{"compound": "Nb₂SO₃", "space_group": "Pm", "method": "LDA", "theoretical energy gap [eV]": 0.00}
{"compound": "baddeleyite-type TaNO", "method": "HSE06", "theoretical energy gap [eV]": 3.11, "measured": "band gap = 2.5 eV"}
{"compound": "Sr₂RhHfO₆", "space_group": "Fm3̄m", "method": "r2SCAN", "theoretical energy gap [eV]": 0.00}
{"compound": "AlVO2(BO3)", "space_group": "P-1", "method": "r2SCAN+U", "theoretical energy gap [eV]": 1.55}
{"compound": "lanthanum dysprosium oxide (LaDyO₃)", "space_group": "P3m1", "method": "HSE06", "remark": "4f levels left out", "theoretical energy gap [eV]": 5.54}
{"compound": "Ca₂ThTeS₃", "space_group": "Amm2", "method": "r2SCAN", "theoretical energy gap [eV]": 1.90}
{"compound": "TaMo", "space_group": "Fd3̄m", "method": "LDA", "theoretical energy gap [eV]": 0.00}
{"compound": "Fe3(HPO4)4·4H2O", "space_group": "P21/c", "method": "r2SCAN+U", "theoretical energy gap [eV]": 1.32}
{"compound": "Ni₃Al₃Ge₄", "space_group": "Im3̄m", "method": "r2SCAN", "theoretical energy gap [eV]": 0.00}
{"compound": "AgCl2", "space_group": "P-1", "method": "HSE06", "theoretical energy gap [eV]": 0.30}
{"compound": "Ca₂Ru₂SnSi", "space_group": "P4mm", "method": "HSE06", "theoretical energy gap [eV]": 0.00}
{"compound": "NbIrGe", "space_group": "Pnma", "method": "r2SCAN+rVV10", "theoretical energy gap [eV]": 0.00}
{"compound": "Ni₃Au₂In₂", "space_group": "R3̄m", "method": "HSE06", "theoretical energy gap [eV]": 0.00}
{"compound": "RbRa2IO6", "space_group": "R-3", "method": "HSE06", "theoretical energy gap [eV]": 4.48}
{"compound": "La₃AuO", "space_group": "Pnma", "method": "HSE06", "theoretical energy gap [eV]": 0.00}
{"compound": "I₂Br", "space_group": "C2", "system": "+0.5% uniaxial strain along [100]", "method": "GW (G₀W₀@HSE06)", "remark": "doubtful: the step to a band edge, which was taken from another method's bands, may not hold here", "theoretical energy gap [eV]": 2.89}